First-principles data

1. Nb3GaN (Cmcm): DFT (r2SCAN) unit cell volume (Z = 4) 290.2 Å³, volume per atom 14.51 Å³
2. SrPbSO6 (No. 149): DFT-PBEsol unit cell volume (9 atoms) 120.3 Å³, volume per atom 13.37 Å³
3. Sc3YAl2N6 (No. 164): DFT-PBEsol unit cell volume (12 atoms) 128.5 Å³
4. Ag5Au3Al6 (No. 38): SevenNet-0 (machine-learned potential) unit cell volume 472.7 Å³, number of atoms in the cell 28
5. BaZn (No. 221): DFT (r2SCAN) unit cell volume (2 atoms) 67.90 Å³, volume per atom 33.95 Å³
6. La6PtP2S3 (No. 12): r²SCAN+rVV10 unit cell volume (24 atoms) 636.0 Å³
7. TaMoSi4C6 (No. 156): TM unit cell volume 135.5 Å³, number of atoms in the cell 12
8. zinc-blende gallium arsenide: PBE+D4 unit cell volume (Z = 4) 183.5 Å³
9. Ge3SSe5 (No. 157): vdW-DF2 unit cell volume 230.8 Å³, number of formula units Z 1, volume per atom 25.65 Å³
10. rhodium vanadate (No. 30): DFT (r2SCAN) unit cell volume 120.5 Å³, number of formula units Z 2
11. Ga2SnGeS6 (Fdd2): HSE06+D3 (remark: D3 may have made this false; it relaxed far from the starting structure) unit cell volume (160 atoms) 3693 Å³
12. CoPt3Se8 (No. 166): r²SCAN+rVV10 unit cell volume (hexagonal axes, 36 atoms) 766.4 Å³
13. TiSi3Ge4 (No. 6): PET-OMat-S (machine-learned potential) unit cell volume (8 atoms) 158.5 Å³, volume per atom 19.81 Å³
14. rubidium auride (No. 194): hybrid DFT (HSE06) unit cell volume 225.9 Å³, number of formula units Z 2, volume per atom 56.47 Å³
15. Ni2ZnP2 (No. 12): DFT (r2SCAN) unit cell volume (10 atoms) 129.6 Å³
16. chalcopyrite silver aluminum sulfide: HSEsol unit cell volume (16 atoms) 331.4 Å³